Calculated properties

| compound | symmetry | functional | remark | result |
|---|---|---|---|---|
| Cr$_5$NiSe$_8$ | No. 10 | PBEsol | doubtful | cell volume V (14 atoms) 250.5 Å³ |
| GaAl$_4$P$_3$Sb$_2$ | No. 160 | PBEsol | - | cell volume V (hexagonal axes) 711.1 Å³; number of atoms in the cell 30; volume per atom 23.70 Å³ |